## Y₃InO₆ (10-11) (space group R-3), top layer half a plane of In, then YO
DFT (r2SCAN) results
position of filled surface states above the valence band edge: 1.03 eV
unoccupied surface-state position below the conduction band edge: 2.48 eV
azimuthally averaged tensile surface stress: -1.3 N/m

## Au₅InSb₂ (space group P2₁/m)
DFT (r2SCAN) results
per-atom electron population of the occupied Au(5d) states: 9.7
normalized first moment of the occupied Au 5d projected density of states about EF: -4.54 eV
per-atom electron population of the occupied In(5s) states: 1.6
normalized first moment of the occupied In 5s projected density of states about EF: -4.59 eV
per-atom electron population of the occupied In(5p) states: 1.7
normalized first moment of the occupied In 5p projected density of states about EF: -4.03 eV